1. Li2S (Pnma): HSE06 cell volume V 170.8 Å³, number of atoms in the cell 12
2. AgInTe2 (I-42d): LDA cell volume V 519.8 Å³, number of atoms in the cell 16
3. GaAlAsSb (Pmm2): r2SCAN cell volume V 103.5 Å³, number of formula units Z 1
4. CaTiMoO6 (P312): r2SCAN cell volume V (9 atoms) 113.7 Å³, volume per atom 12.63 Å³
5. Cu2HgIn2Se5 (Cm): PBEsol cell volume V (Z = 2) 499.4 Å³, volume per atom 24.97 Å³
6. Cs8BaNi5Te10 (Cm): r2SCAN+rVV10 cell volume V 1715 Å³, number of formula units Z 2
7. AlAsNP (P3m1): rev-vdW-DF2 cell volume V (Z = 1) 72.58 Å³, volume per atom 18.15 Å³
8. BaNiSnTe4 (I-4): PET-OMat-S (machine-learned potential) cell volume V (Z = 2) 455.4 Å³
9. TaRu (Cmmm): PBEsol cell volume V 123.9 Å³, number of formula units Z 4
10. MnGe2Se4 (R-3m): r2SCAN cell volume V (hexagonal axes, Z = 3) 472.3 Å³, volume per atom 22.49 Å³
11. B2 NiGa: PBE+D3 cell volume V 23.94 Å³, number of atoms in the cell 2
12. HfGe53 (F-43m): r2SCANh cell volume V (Z = 4) 4949 Å³
13. PbSb2O6-type calcium metaantimonate: PBEsol cell volume V (Z = 1) 120.9 Å³, volume per atom 13.43 Å³
14. PbCdTe2 (R-3m): PET-OMat-S (machine-learned potential) cell volume V (hexagonal axes) 384.3 Å³, number of formula units Z 3
15. Ni5AgIn9 (P31m): HSE12s cell volume V (Z = 1) 273.7 Å³
16. simple cubic bismuth (Pm-3m): PBEsol cell volume V 33.31 Å³, number of atoms in the cell 1
17. CdP2O6 (P-31m): LDA cell volume V 85.29 Å³, number of formula units Z 1
18. ilmenite-type magnesium metagermanate: CHGNet 0.3.0+D3(BJ) (machine-learned potential) cell volume V (hexagonal axes) 296.4 Å³, number of atoms in the cell 30
19. rhombohedral potassium niobate: HSE06 cell volume V (hexagonal axes, 15 atoms) 194.2 Å³
20. La12PdAuIn4 (P-62m): PBEsol cell volume V (Z = 1) 541.0 Å³
21. K4Sb2S7 (Fmm2): r2SCAN+rVV10 cell volume V (Z = 4) 1527 Å³
22. Ga3P2As (Cc): PBE cell volume V 531.4 Å³, number of formula units Z 4
23. AlBSbP (I2_12_12_1): PBEsol cell volume V (Z = 4) 303.8 Å³
24. ScTi3C4 (Pm-3m): PBE cell volume V (8 atoms) 85.68 Å³